Calculated properties

With strained cells' stresses (r²SCAN+rVV10), we obtain for orthorhombic RuInGa2 in Pmn21, No. 31 (temperature: 300, bands: hse06, carriers: holes, doping: 19) a longitudinal elastic stiffness given to AMSET of 203 GPa.
Calculations on monoclinic Pb4S7 in C2, No. 5 (temperature: 300, bands: hse06, carriers: holes, doping: 19) with strained cells' stresses (r²SCAN+rVV10) yield a longitudinal elastic stiffness given to AMSET of 51 GPa.